formula, symmetry, system, functional, remark, result
NbNi4Ga, "C2/m, #12", -, DFT-r2SCAN, -, Vzz(Nb) -5.04 ×10²¹ V/m²; asymmetry parameter η of the Nb EFG tensor 0.86; Nb NQCC (absolute value) 39.0 MHz; highest nuclear quadrupole resonance frequency of niobium 6.09 MHz; Vzz(Ga) -4.24 ×10²¹ V/m²; asymmetry parameter η of the Ga EFG tensor 0.28
Nb2V4InSn, "P4/mmm, #123", (211)-oriented surface, DFT-PBEsol, -, γ_surf 2.16 J/m²
Cu2CdZn3Ga2S8, "P1, #1", -, DFT-r2SCAN, -, total magnetic moment per atom 0.00 Bohr magnetons per atom
"amorphous HfSiO4 with a largely disordered BaPt metal gate, interfacial oxygen 4.5 nm⁻²", -, -, DFT-r2SCAN, a learned potential made the glass; this method failed its lab check, gate electrode EWF 3.730 eV
rhombohedral LaGaO3, R-3c, interstitial H, r²SCAN with HSE06 band edges, -, (+/-) CTL above the VBM 4.09 eV; (+/-) CTL below the CBM 1.38 eV
ZnInAlO4, "Cmcm, #63", -, DFT-r2SCAN, -, energy above the convex hull 92 meV/atom; cohesion energy 4.94 eV/atom; crystallographic density Dx 5.59 g/cc
C10H8Cl2MnN2, "Pban, #50", -, r²SCAN+rVV10, -, "in-plane effective electron mass m*e,∥ 2.6 m_e; electron density-of-states effective mass 6.3 m_e; Nc at 300 K 4e+20 cm^-3; energy offset of the next same-spin conduction band 0.00 eV; hole eff. mass 9.4 m_e; in-plane hole effective mass 6.3 m_e"
BaNb2O4, "Pbcm, #57", -, DFT-r2SCAN, -, average Ba Bader charge 1.56 e; average Nb Bader charge 1.82 e; average O Bader charge -1.30 e
wurtzite AlN, P63mc, Li on Al's site next to Ti on Al's site, PBE0, -, "E_bind (Li_Al (q = 0) + Ti_Al (q = +1) -> (Li_Al-Ti_Al) (q = +1), isolated defects minus complex) 0.39 eV; E_bind (Li_Al (q = -1) + Ti_Al (q = +1) -> (Li_Al-Ti_Al) (q = 0), isolated defects minus complex) 0.88 eV; E_bind (Li_Al (q = -2) + Ti_Al (q = +1) -> (Li_Al-Ti_Al) (q = -1), isolated defects minus complex) 1.36 eV; E_bind (Li_Al (q = -2) + Ti_Al (q = 0) -> (Li_Al-Ti_Al) (q = -2), isolated defects minus complex) 0.34 eV"
NaMg2TcN4, "Pmn2_1, #31", -, r²SCAN shifted to the HSE06 gap, -, zero-frequency electronic refractive index 2.35; high-frequency dielectric constant ε∞ 5.54; refractive index at a wavelength of 589 nm 2.52; Δn(λ → ∞) 0.033; optical birefringence at 589 nm 0.038; Abbe no. 9.3
CoGeSe, "P2_1, #4", -, DFT-r2SCAN, -, "electron density-of-states effective mass 3.0 m_e; Nc at 300 K 1.3e+20 cm^-3; gap to the next-higher conduction band 0.00 eV; hole eff. mass 1.2 m_e; m*_DOS,h 1.9 m_e; effective density of states in the valence band at 300 K 6.6e+19 cm^-3"
La3FeO7, Cmcm, "(001) surface, ending in half a plane of LaFe over 2 O", DFT-r2SCAN, -, γ_surf 0.87 J/m²
silver subfluoride (Ag2F), P-3m1, "(01-11) surface, ending in Ag2F over Ag2F", DFT-r2SCAN, -, γ_surf 0.61 J/m²
HfTa2Nb2C5, "R-3m, #166", "Zr substitutional on Ta, site fraction 1/8", DFT-r2SCAN, -, substitutional energy -0.80 eV
Hf8MoPt2, "C2/m, #12", -, DFT-r2SCAN, -, DOS at EF 0.57 per eV per atom
Bi2O2(SO4), "C2/c, #15", "O vacancy defect, at (0.25, 0.47, 0.62), Wyckoff 8f, defect E_form minimized over allowed chemical potentials", r²SCAN with HSE06 band edges, further charges may be stable, E_form (EF at midgap) 1.20 eV